First-principles data

1. C6N6Se3 (P2_1/m): BEEF-vdW m_h* (harmonic average over directions) 0.711 m₀
2. cubic ReO3 (Pm-3m): DFT (r2SCAN) modulus of rigidity 139 GPa, tensile modulus 355 GPa, Poisson's ratio (μ) 0.28, ρ_calc 7.40 g/cm^3, modulus of hydrostatic compression 267 GPa, universal elastic anisotropy (A_U) 2.9; vs expt.: shear modulus = 125.76 GPa (cubic, 293 K, Hill average from single-crystal elastic constants, resonance), Poisson's ratio = 0.235 (cubic, 293 K, Hill average from single-crystal elastic constants, resonance), density = 7.4 g/cm³, bulk modulus = 195.3 GPa (cubic, 293 K, adiabatic, Hill average from single-crystal elastic constants, resonance)
3. Sr2Cu4Ge3Sb (P-4m2): DFT (r2SCAN) Sr 4d partial density of states at the Fermi level per eV per Sr atom 0.35, Cu 3d partial density of states at the Fermi level per eV per Cu atom 0.15, Ge 4s partial density of states at the Fermi level per eV per Ge atom 0.042, Ge 4p partial density of states at the Fermi level per eV per Ge atom 0.58, Sb 5s partial density of states at the Fermi level per eV per Sb atom 0.060, Sb 5p partial density of states at the Fermi level per eV per Sb atom 0.29
4. Fe3Ni3Rh2 (Pmmm): DFT (r2SCAN) volume 12.1 A^3/atom
5. CdSbAs (Pna2_1), temperature: 900, bands: hse06, carriers: electrons, doping: 19: perturbation theory (r2SCAN) optical dielectric constant (AMSET input) 12.0
6. YBiO3 (Pnma), oxygen vacancy, 8d site (0.18, 0.57, 0.66): DD-RSH-CAM (remark: further charges may be stable) ε(2+/0) − E_v 2.53 eV, E_c − ε(2+/0) 2.00 eV
7. LaIn4 (Imma): DFT (r2SCAN) unscreened intraband plasma energy 3.99 eV, lowest bare plasma energy over all polarisations 3.65 eV, lowest plasmon frequency 11.77 eV, plasmonic quality factor −ε_1/ε_2 at 633 nm 0.73, α_s (opaque sample) 28 %, fraction of daylight transmitted by a 10-nm-thick film 20 %
8. MgNiIn (I4mm): SevenNet-l3i5 (machine-learned potential) shear modulus (VRH average) 21.29 GPa, modulus of elasticity (Hill average) 58.21 GPa, elastic modulus C11 94.27 GPa, elastic modulus C12 82.13 GPa, elastic modulus C13 65.10 GPa, elastic modulus C33 70.60 GPa
9. K3La(AsO4)2(1 0 -1) slab (P2_1), O-terminated, with KO2 beneath: DFT (r2SCAN) E_surf 0.38 J/m²
10. Sr6ZrO8 (Fm-3m), mobile electrons: HSE06+SOC Seebeck coefficient at 900 K and a carrier concentration of 1e+18 cm⁻³ -673 μV K⁻¹, Seebeck coefficient at 900 K and a carrier concentration of 1e+19 cm⁻³ -476 μV K⁻¹, Seebeck coefficient at 900 K and a carrier concentration of 1e+20 cm⁻³ -290 μV K⁻¹, Seebeck coefficient at 900 K and a carrier concentration of 1e+21 cm⁻³ -135 μV K⁻¹
11. CsTi2TaS6 (P-62m): DFT (r2SCAN) volume 26.4 A^3/atom
12. MnFeNi6 (P4/mmm), palladium at the nickel position (next to 2 Fe, 2 Mn and 8 Ni), site fraction 1/24: PET-OMat-S (machine-learned potential) energy of substitution 0.14 eV
13. PtPd3Ga4 (R3), indium at the gallium position (next to 6 Ga, 6 Pd and 1 Pt), site fraction 1/16: DFT (r2SCAN) energy of substitution 0.45 eV
14. Cu(001)/W5Si3(101) (W5Si3 structure) stack: r2SCAN+rVV10 work of separation W_sep 3.63 J/m², work of adhesion (lesser of the work of separation and twice the metal surface energy) 3.63 J/m², Young's contact angle 37 deg, separation between the metal and substrate slabs 1.86 Å
15. ZrTa3C (Pnma): DFT (r2SCAN) enthalpy of formation -0.11 eV/atom
16. silver fluorosulfate (AgSO3F) (P2_1), nitrogen at the oxygen position, Wyckoff site 2a, (x, y, z) = (0.06, 0.27, 0.75), atomic chemical potentials minimizing the defect formation energy: r2SCAN with HSE06 band edges (remark: further charges may be stable) formation energy ΔE_f with the Fermi level at the center of the bandgap 2.91 eV